Simulation summary

Q: What does DFT (r2SCAN) give for PdGeBi (space group C2/m)?
A: The closest Pd–Ge contact distance is 2.52 Å and the closest Pd–Bi contact distance is 2.82 Å.

Task: estimate the r2SCAN+rVV10 result for PtY₆Ge₂Se₃ (space group C2/m, #12).
Answer: closest Y–Pt contact distance 2.84 Å, closest Y–Ge contact distance 2.85 Å and closest Y–Se contact distance 2.94 Å

Task: estimate the DFT (r2SCAN) result for EuBa₅ (space group Cmmm, #65).
Answer: closest Ba–Eu contact distance 4.09 Å and first-neighbor distance r(Ba–Ba) 4.34 Å

Q: What does DFT (r2SCAN) give for Ga₂RhSc₂ (space group P4/mbm, #127)?
A: The first-neighbor distance r(Ga–Ga) is 2.51 Å, the closest Rh–Ga contact distance is 2.62 Å and the closest Sc–Ga contact distance is 2.69 Å.

Q: What does DFT (r2SCAN) give for ThCaRb₂O₄ (space group P2/m, #10)?
A: The closest Th–O contact distance is 2.28 Å, the closest Ca–O contact distance is 2.43 Å and the closest Rb–O contact distance is 2.88 Å.

Q: What does DFT (r2SCAN) give for HfRu2Zn (space group P4/mmm)?
A: The closest Hf–Ru contact distance is 2.70 Å and the closest Ru–Zn contact distance is 2.70 Å.

Task: estimate the r2SCAN+rVV10 result for BaSrMgPd (space group R3m).
Answer: closest Mg–Pd contact distance 2.65 Å, closest Sr–Mg contact distance 3.39 Å and closest Ba–Pd contact distance 3.51 Å

Q: What does DFT (r2SCAN) give for Nb₅Ti₅Sb₆ (space group Amm2, #38)?
A: The first-neighbor distance r(Ti–Ti) is 2.62 Å, the closest Ti–Sb contact distance is 2.67 Å, the closest Nb–Sb contact distance is 2.73 Å and the first-neighbor distance r(Nb–Nb) is 2.78 Å.

Task: estimate the r2SCAN+rVV10 result for CaCs₂Cl₃F (space group Immm, #71).
Answer: closest Ca–F contact distance 2.22 Å, closest Ca–Cl contact distance 2.73 Å and closest Cs–Cl contact distance 3.44 Å

Task: estimate the r2SCAN+U result for V₂AlScO₆ (space group P1, #1).
Answer: closest Al–O contact distance 1.88 Å, closest V–O contact distance 1.94 Å and closest Sc–O contact distance 2.02 Å

Q: What does DFT (r2SCAN) give for MnCuS₂ (space group Cm, #8)?
A: The closest Cu–S contact distance is 2.23 Å and the closest Mn–S contact distance is 2.27 Å.

Task: estimate the DFT (r2SCAN) result for Cr3C2 (space group R-3c).
Answer: closest Cr–C contact distance 1.97 Å

Task: estimate the DFT (r2SCAN) result for Sr₃PbC₄O₁₂ (space group R32, #155).
Answer: closest C–O contact distance 1.28 Å, closest Sr–O contact distance 2.49 Å and closest Pb–O contact distance 2.61 Å

Task: estimate the DFT (r2SCAN) result for PdMg₂Sc₃ (space group Cmmm, #65).
Answer: closest Sc–Pd contact distance 2.74 Å and closest Sc–Mg contact distance 2.95 Å

Q: What does r2SCAN+rVV10 give for Np₃InK₄Se₈ (space group R-3m, #166)?
A: The closest In–Se contact distance is 2.85 Å, the closest Np–Se contact distance is 2.94 Å and the closest K–Se contact distance is 3.27 Å.

Task: estimate the r2SCAN+U+rVV10 result for MoLiK₂Cl₆ (space group R-3m, #166).
Answer: closest Mo–Cl contact distance 2.45 Å, closest Li–Cl contact distance 2.46 Å and closest K–Cl contact distance 3.48 Å

Task: estimate the DFT (r2SCAN) result for TaZr₃Hf₂N₆ (space group C2/m, #12).
Answer: closest Hf–N contact distance 2.23 Å, closest Ta–N contact distance 2.24 Å and closest Zr–N contact distance 2.29 Å

Task: estimate the DFT (r2SCAN) result for scheelite VGdO₄.
Answer: closest V–O contact distance 1.72 Å and closest Gd–O contact distance 2.39 Å

Task: estimate the DFT (r2SCAN) result for GaV₂C (space group R3m, #160).
Answer: closest V–C contact distance 2.01 Å and closest V–Ga contact distance 2.69 Å

Q: What does DFT (r2SCAN) give for HfNiRuGa (space group F-43m)?
A: The closest Hf–Ni contact distance is 2.66 Å, the closest Hf–Ru contact distance is 2.66 Å and the closest Ni–Ga contact distance is 2.66 Å.

Q: What does r2SCAN+rVV10 give for Sn₂MgSb₂ (space group Cmc2₁, #36)?
A: The closest Mg–Sb contact distance is 2.90 Å and the closest Sn–Sb contact distance is 3.04 Å.

Task: estimate the r2SCAN+rVV10 result for CaKAt₃ (space group Cmcm, #63).
Answer: closest Ca–At contact distance 3.19 Å and closest K–At contact distance 3.57 Å

Q: What does DFT (r2SCAN) give for AlInCaF₆ (space group P312, #149)?
A: The closest Al–F contact distance is 1.82 Å, the closest Ca–F contact distance is 2.25 Å and the closest In–F contact distance is 2.78 Å.

Task: estimate the r2SCAN+rVV10 result for C17H14O6S (space group P-1).
Answer: closest C–H contact distance 1.08 Å, closest C–O contact distance 1.21 Å, first-neighbor distance r(C–C) 1.36 Å and closest O–S contact distance 1.43 Å